Computed values

r²SCAN gives a Cl-for-O substitution adjacent to a C-for-O substitution in monoclinic zirconia (P21/c, monoclinic) (remark: a level of C_O–Cl_O may be missing) a transition level above valence band (+4/+3) of 1.89 eV, a transition level above valence band (+3/-1) of 2.11 eV and a transition level above valence band (-1/-2) of 4.24 eV. r2SCAN+U gives strontium vanadium molybdenum oxide (Sr2VMoO6) (Cmmm, orthorhombic) a nearest neighbours (V–O) of 1.86 Å, a nearest neighbours (Mo–O) of 1.95 Å and a nearest neighbours (Sr–O) of 2.77 Å. r2SCAN+U gives potassium zinc manganese chloride (K2ZnMnCl6) (R-3, rhombohedral) an electron density of states mass of 0.43 m_e, an effective density of conduction states at 300 K of 7e+18 per cm³, a distance to the next conduction band of its spin of 0.92 eV, a hole mass of 0.86 m_e, a hole density of states mass of 1.8 m_e and an effective density of valence states at 300 K of 6.1e+19 per cm³. r²SCAN predicts that strontium europium neptunium oxide (SrEu2NpO6) (C2/m, monoclinic) has a bulk over shear modulus of 2.51, a longitudinal sound speed of 4.45 km/s, a transverse sound speed of 2.27 km/s, a mean sound speed of 2.54 km/s, a Debye temperature of 300 K and a minimum lattice thermal conductivity of 0.78 W/(m K). evGW0@r2SCAN predicts that potassium trisulfide (Cmc21, orthorhombic) has a computed smallest direct gap of 3.510 eV. HSE06 predicts that Li on Zn's site in InGaZnO4 (P2/m) (an ordered alloy) (remark: shallow levels aren't counted) has a highest stable charge of 1 e and a lowest stable charge of -1 e. r2SCAN with HSE06 band edges predicts that a Be vacancy in chalcopyrite BeGeN2 (reservoirs: phases into which the host would decompose) has a formation energy with Fermi level at valence band top (charge -2) of 9.25 eV. r2SCAN+U and HSE06 gives Cs2KCrF6 (Fm-3m) a highest polar longitudinal frequency of 565 cm-1. r²SCAN gives the (2 0 1) face of cesium bismuth sulfide (Cs3BiS3) (P213, cubic) a surface energy of 0.2 J/m². LDA gives rubidium hydrosulfide (Cmc21, orthorhombic) (at a pressure of 3 GPa) a computed band gap of 3.5 eV. AM05 gives AgCuZnSiTe4 (I-4, tetragonal) a lowest optical phonon at the zone centre (negative if imaginary) of 36.33 cm⁻¹. r²SCAN predicts that NbWFe4 intermetallic (F-43m, cubic) has a log moment slope with log volume of 1.06 and a hydrostatic bulk modulus of 206 GPa. r²SCAN gives Mg3Pd2CuIn3 (P-62m) a plasma frequency of 5.68 eV, a rms Fermi velocity of 8.54 ×10⁵ m/s, a resistivity times mean free path of 14.3 ×10⁻¹⁶ Ω m², a lowest plasma frequency of 5.66 eV, a highest plasma frequency of 5.72 eV and a resistivity times mean free path along best axis of 12.8 ×10⁻¹⁶ Ω m². r²SCAN predicts that Sc2NiAu intermetallic (Fm-3m, cubic) has a states at the Fermi level per eV per atom of its element (Sc 3d) of 0.67, a states at the Fermi level per eV per atom of its element (Ni 3d) of 0.55 and a states at the Fermi level per eV per atom of its element (Au 5d) of 0.11. SCAN0 gives magnesium beryllium tin arsenide (MgBeSn2As4) (I-4, tetragonal) a computed band gap of 1.9 eV. HSE06+SOC predicts that p-type transport in Ba2CuO2Br (R-3m, rhombohedral) (remark: The holes are so heavy that they may hop rather than move in bands, which the calculation assumes) has a Seebeck coefficient at 300 K (doping 1e+18 per cm³) of 818 μV/K, a Seebeck coefficient at 300 K (doping 1e+19 per cm³) of 620 μV/K, a Seebeck coefficient at 300 K (doping 1e+20 per cm³) of 422 μV/K and a Seebeck coefficient at 300 K (doping 1e+21 per cm³) of 221 μV/K. r²SCAN gives Ca2Y3Pt2 intermetallic (C2/m, monoclinic) a resistivity times mean free path along worst axis of 53.6 ×10⁻¹⁶ Ω m². r²SCAN predicts that Ba4AgAuO6 (Cmcm) (at 600 K) has a lattice thermal conductivity (a) of 1.7 W/(m K), a lattice thermal conductivity (b) of 1.4 W/(m K) and a lattice thermal conductivity (c) of 1.3 W/(m K). AM05 gives CAS2 (P-3, trigonal) a lowest optical phonon at the zone centre (negative if imaginary) of 113.8 cm⁻¹. r2SCAN with HSE06 band edges gives an Al-for-Zn substitution in SrZn2(AsO4)2 (P21/c, monoclinic) (atomic position 4e: 0.08, 0.69, 0.05) a unpaired electrons (charge +1) of 0.00, a unpaired electrons (charge 0) of 1 and a unpaired electrons (charge -1) of 0.00. r²SCAN gives Ti2Fe2IrPtGa2 (P-4m2, tetragonal) a quadrupole coupling size (Ga) of 4.35 MHz and a highest NQR line (Ga) of 2.29 MHz. HSE06+SOC gives p-type transport in mercury cadmium telluride (Hg2CdTe3) (Cc, monoclinic) a Seebeck coefficient at 300 K (doping 1e+18 per cm³) of 418 μV/K, a Seebeck coefficient at 300 K (doping 1e+19 per cm³) of 240 μV/K, a Seebeck coefficient at 300 K (doping 1e+20 per cm³) of 86 μV/K and a Seebeck coefficient at 300 K (doping 1e+21 per cm³) of 27 μV/K. r²SCAN predicts that the (101) surface of Fe8Ir (I4/mmm) has a surface energy of 2.6 J/m². r2SCAN+U gives thallium zinc vanadium fluoride (Tl3Zn2VF9) (P-3m1, trigonal) a field gradient Vzz (Zn) of 0.05 ×10²¹ V/m², a field gradient's asymmetry (Zn) of 0.00, a quadrupole coupling size (Zn) of 0.149 MHz, a highest NQR line (Zn) of 0.045 MHz, a field gradient Vzz (V) of -0.026 ×10²¹ V/m² and a field gradient's asymmetry (V) of 0.00.